First-principles data

compound & space group & case & theory & result \\
\hline
Hf$_{3}$TiIn & Cmcm, no. 63 & - & r2SCAN meta-GGA & energy above hull 56 meV/atom; cohesive energy 5.33 eV/atom; states at Fermi level 0.86 per eV per atom; unenhanced Sommerfeld coefficient 10.15 mJ/(mol K²); density 11.05 g/cm³; formation energy with spin-orbit coupling -0.100 eV/atom \\
MgZn$_{3}$O$_{4}$ & P$\bar{4}$3m, no. 215 & - & DFT (PBEsol) & mean linear thermal expansion coefficient at 300 K 3.908 10⁻⁶/K; mean Grüneisen parameter at 300 K 0.593; heat capacity at constant pressure at 300 K 157.28 J/(mol K); entropy at 298.15 K 165.20 J/(mol K) \\
ZnAl2SiO6 & Cmce & - & PET-MAD, harmonic, at constant volume, on a structure that the potential relaxed and DFT didn't & harmonic heat capacity at 298 K by a learned potential 164 J/(mol K) \\
V$_{2}$Sn$_{3}$S$_{6}$Se$_{4}$ & P3m1, no. 156 & uniaxial [11$\bar{2}$0] strain of +1% & PBEsol+DMFT & electronic heat capacity coefficient γ 71.35 mJ/(mol K²) \\
Sr3ScNb2O9 & P-3m1 & - & r2SCAN meta-GGA & energy above hull 21 meV/atom; cohesive energy 6.48 eV/atom; states at Fermi level 0.23 per eV per atom; unenhanced Sommerfeld coefficient 8.0 mJ/(mol K²); density 5.34 g/cm³ \\
GaAlSb$_{2}$ & R3m, no. 160 & - & DFT (PBEsol) & entropy at 298.15 K 146.12 J/(mol K) \\
KAgCuBr$_{5}$ & C2/c, no. 15 & - & r2SCAN+rVV10 & energy above hull 61 meV/atom; cohesive energy 2.68 eV/atom; states at Fermi level 0.09 per eV per atom; unenhanced Sommerfeld coefficient 1.68 mJ/(mol K²); density 4.33 g/cm³ \\
scandium tin tantalum oxide (ScSnTaO6) & P42nm & - & r2SCAN meta-GGA & vibrational entropy (50 K) 8.1 J/(mol K); vibrational entropy (100 K) 35.1 J/(mol K); vibrational entropy (200 K) 101.7 J/(mol K); vibrational entropy (298 K) 161.1 J/(mol K); vibrational entropy (600 K) 294.3 J/(mol K); vibrational entropy (1000 K) 403.2 J/(mol K) \\
Cd$_{2}$Fe$_{3}$Si & R$\bar{3}$m, no. 166 & - & PBEsol+DMFT & electronic heat capacity coefficient γ 168.78 mJ/(mol K²) \\
W$_{3}$NbAl$_{2}$N$_{2}$ & P3m1, no. 156 & - & PBEsol+DMFT & electronic heat capacity coefficient γ 13.568 mJ/(mol K²) \\
SrCu$_{3}$Ag$_{2}$ & P6/mmm, no. 191 & - & r2SCAN meta-GGA & energy above hull 101 meV/atom; cohesive energy 3.25 eV/atom; states at Fermi level 0.39 per eV per atom; unenhanced Sommerfeld coefficient 5.52 mJ/(mol K²); density 7.57 g/cm³ \\
Nb$_{5}$Al$_{2}$Sb & I4/mcm, no. 140 & - & r2SCAN meta-GGA & energy above hull 26 meV/atom; cohesive energy 5.59 eV/atom; states at Fermi level 0.29 per eV per atom; unenhanced Sommerfeld coefficient 5.44 mJ/(mol K²); density 7.43 g/cm³; formation energy with spin-orbit coupling -0.358 eV/atom \\
Cr2S3 & P-31c & - & r2SCAN meta-GGA & vibrational entropy (50 K) 5.0 J/(mol K); vibrational entropy (100 K) 25.0 J/(mol K); vibrational entropy (200 K) 75.5 J/(mol K); vibrational entropy (298 K) 116.0 J/(mol K); vibrational entropy (600 K) 197.0 J/(mol K); vibrational entropy (1000 K) 259.5 J/(mol K) \\
NdHfAl$_{2}$ & R$\bar{3}$m, no. 166 & - & PET-OMat, harmonic, at constant volume, on a structure that the potential relaxed and DFT didn't & harmonic heat capacity at 298 K by a learned potential 93.6 J/(mol K) \\
1T-VS$_{2}$ & - & under +2.25% shear between [11$\bar{2}$0] and [0001] & PBEsol+DMFT & electronic heat capacity coefficient γ 9.921 mJ/(mol K²) \\
PdNiSn4 & P4/mmm & (101) surface, 3.7 Å film & PBEsol+DMFT & electronic heat capacity coefficient γ 13.044 mJ/(mol K²) \\